At the DFT-HSE06 level, wurtzite-stannite Ag2ZnSiS4 shows a volume of the unit cell of 337.4 Å³ and a number of formula units Z of 2. At the DFT-r2SCAN level, tricalcium magnesium disilicate (Ca3MgSi2O8) [P21/c] shows a cell volume (Z = 4) of 655.2 Å³. According to DFT-PBEsol, Ga6As5Sb [Pmm2] has a cell volume (Z = 1) of 283.1 Å³. According to optB88-vdW, Er2CdS4 [Fd-3m] has a unit cell volume (Z = 8) of 1397 Å³. According to DFT (LDA), YSc2InN4 [I-4m2] has a unit cell volume (Z = 2) of 194.2 Å³. According to r2SCAN+rVV10, CSb3 [C2/m] has a cell volume (64 atoms) of 1648 Å³. At the DFT-r2SCAN level, Cu2PdWTe4 [P-42m] shows a cell volume of 211.0 Å³ and a number of formula units Z of 1. According to rMS-RPBEl, Ga4NP2Bi [R3m] has a unit cell volume (hexagonal axes, Z = 3) of 501.6 Å³ and a volume per atom of 20.90 Å³.